{"formula": "Cr2Ni9Sn", "sg": "#123", "xc": "r²SCAN", "log moment slope with log volume": 2.19, "hydrostatic bulk modulus [GPa]": 189}
{"formula": "Pt3PdTe8", "sg": "#166", "xc": "r²SCAN+D3(BJ)", "formation energy [eV per atom]": -0.38}
{"formula": "Mn2Al", "sg": "I4/mmm", "xc": "r²SCAN+DMFT at 600 K with a fixed double counting", "magnetic ions' share of the states at the poorer edge of the gap by DMFT, taken as 0 if there is no gap or a wide band sets it [%]": 0.00}
{"formula": "Cu2Cr3TiSe8", "sg": "#166", "xc": "r²SCAN with spin–orbit coupling", "orbital moments (spins along c, Cu) [μB]": 0.005, "orbital moments (spins along a, Cu) [μB]": 0.006}
{"formula": "Ti3MoCo2Si2Ge", "sg": "Pm", "xc": "HSE", "calculated band gap [eV]": 0.00}
{"formula": "AgAsSe2", "sg": "R-3m", "xc": "r²SCAN", "formation energy [eV per atom]": -0.08, "experiment": "AgAsSe2 (phase not stated): formation enthalpy = -54.4 kJ/mol (298 K, EMF)"}
{"formula": "Ca2Ga3Ge", "sg": "#8", "xc": "r²SCAN", "plasma frequency [eV]": 3.59, "rms Fermi velocity [×10⁵ m/s]": 5.53, "resistivity times mean free path [×10⁻¹⁶ Ω m²]": 22.5, "lowest plasma frequency [eV]": 3.02, "highest plasma frequency [eV]": 4.06, "resistivity times mean free path along best axis [×10⁻¹⁶ Ω m²]": 18.9}
{"formula": "Sb2VO5", "sg": "#2", "xc": "OFR2", "largest spin moment on one atom [μB]": 0.936}
{"formula": "K2Cu3Se3", "sg": "#129", "xc": "r²SCAN+rVV10", "net magnetic moment [μB per atom]": 0.00}
{"formula": "YSc5S6", "sg": "#12", "xc": "r²SCAN", "nearest neighbours (Sc–S) [Å]": 2.57, "nearest neighbours (Y–S) [Å]": 2.70}
{"formula": "GeTe(100) (Fm-3m)/SrO(100) (Fm-3m) interface", "xc": "r²SCAN+rVV10 with HSE06 band edges", "valence offset (film less substrate) [eV]": 2.61, "conduction offset (film less substrate) [eV]": -1.88}
{"formula": "VPO4·H2O", "sg": "#15", "xc": "r²SCAN+U", "energy above hull [meV/atom]": 0.0, "density [g/cm³]": 3.11}
{"formula": "Ni2In3", "sg": "#164", "case": "-0.8% strain applied along the [11-20] axis", "xc": "MACE-MPA-0 (machine-learned potential)", "lowest optical phonon at the zone centre (negative if imaginary) [cm⁻¹]": 96.46}
{"formula": "Ca8IrSn2", "sg": "#12", "xc": "r²SCAN", "reflectance (450 nm) [%]": 50, "reflectance (550 nm) [%]": 48, "reflectance (633 nm) [%]": 47, "reflectance (650 nm) [%]": 47}
{"formula": "C17H10Br2F2N6", "sg": "P21/m", "xc": "r²SCAN+rVV10 shifted to the HSE06 gap", "refractive index at long wavelengths": 1.84, "electronic permittivity": 3.39, "refractive index at 589 nm": 1.91, "birefringence at long wavelengths": 0.206, "birefringence at 589 nm": 0.229, "Abbe number": 17}
{"formula": "GaB4N3P2", "sg": "Imm2", "xc": "PET-MAD-S 1.6 (machine-learned potential)", "volume [Å³ per atom]": 9.4}